First-principles data

crystal & space group & method & result \\
\hline
Mg$_2$CuAu$_3$ & Cmmm, orthorhombic & r2SCAN & absorption of a small sphere in water (400 to 700 nm) 16 μm²/μm³; absorption of a small sphere in water (700 to 1350 nm) 2.3 μm²/μm³ \\
YbAuBi & P6$_3$mc, hexagonal & r2SCAN & plasma energy 1.7 eV; root mean square Fermi speed 0.32 ×10⁶ m/s; coupling weighted logarithmic mean phonon energy 5.4 meV; coupling weighted root mean square phonon energy 7.3 meV; lambda times mean square phonon energy 15 meV²; phonon energy below which half of lambda lies 5.0 meV \\
TiNi$_5$P & P4/mmm, tetragonal & r2SCAN & mean Bader basin volume (Ti) 9.0 Å³; mean Bader basin volume (Ni) 11.8 Å³; mean Bader basin volume (P) 12.8 Å³ \\
CuAg$_4$Ga$_4$ & I4/mmm, tetragonal & r2SCAN & width of hyperbolic range 0.00 eV; mean interband ε2 from 800 to 2500 nm 56 \\